1. hydrophilite (CaCl2): LAK unit cell volume (6 atoms) 166.9 Å³